1. TlFeMo$_2$O$_8$ in #164: PBE+U calculated k-mesh bandgap (can be wider than the actual bandgap, values under 0.1 eV given as 0) 2.49 eV